First-principles data

C4H5IN2O (space group P-1) was studied in r2SCAN+D3(BJ)-ATM, where its unit cell volume (26 atoms) equals 311.4 Å³.
delafossite silver aluminate (space group R-3m) was studied in PET-OMAD-S (machine-learned potential), where its cell volume V (hexagonal axes, 12 atoms) equals 131.6 Å³ and its volume per atom equals 10.97 Å³.
Within PET-OMAD-S (machine-learned potential), TaSbO5 (space group Cmmm) is found to have a unit cell volume of 519.8 Å³ and a number of atoms in the cell of 28.
Within PBE+U, Na7Mn5O12 (space group C2) is found to have a conventional cell volume of 533.3 Å³ and a number of formula units Z of 2.
Within DFT (PBEsol), Mo5W (space group C2/m) is found to have a cell volume of 184.7 Å³, a number of atoms in the cell of 12 and a volume per atom of 15.39 Å³.
Within OFR2, Rh2PtCoAl4 (space group R-3m) is found to have a cell volume (hexagonal axes) of 313.2 Å³ and a number of formula units Z of 3.
Al4AsBi3 (space group Pmm2) was studied in N12, where its unit-cell volume equals 233.7 Å³, its number of atoms in the cell equals 8 and its volume per atom equals 29.22 Å³.
IrNi (space group R-3m) was studied in PET-OMAD-S (machine-learned potential), where its cell volume (hexagonal axes, 6 atoms) equals 74.61 Å³ and its volume per atom equals 12.44 Å³.
CaMg2Pd9 (space group P4/mmm) was studied in r2SCAN meta-GGA, where its volume of the unit cell equals 189.8 Å³, its number of atoms in the cell equals 12 and its volume per atom equals 15.82 Å³.
Ca2Ga2O5 (space group Ima2) was studied in HSE06 hybrid DFT, where its unit cell volume equals 435.6 Å³ and its number of atoms in the cell equals 36.
Within MEAM (force field), PtNi2 (space group Cmmm) is found to have a volume of the conventional unit cell (Z = 4) of 147.8 Å³.
Within r2SCAN meta-GGA, Li2VMo3N6 (space group P63/mcm) is found to have a unit-cell volume (Z = 2) of 218.6 Å³ and a volume per atom of 9.110 Å³.
Ba2PbSnF8 (space group P4mm) was studied in PBE+D3(BJ), where its unit-cell volume equals 213.6 Å³, its number of atoms in the cell equals 12 and its volume per atom equals 17.80 Å³.
FePtPdNi (space group Pmmm) was studied in DFT (PBE), where its unit cell volume equals 54.63 Å³ and its number of formula units Z equals 1.
Within MEAM (force field), W6Ni7 (space group R-3m) is found to have a conventional cell volume (hexagonal axes, 39 atoms) of 484.8 Å³.
VRu4Ge3 (space group I4/mmm) was studied in SCAN, where its conventional cell volume equals 213.4 Å³, its number of atoms in the cell equals 16 and its volume per atom equals 13.34 Å³.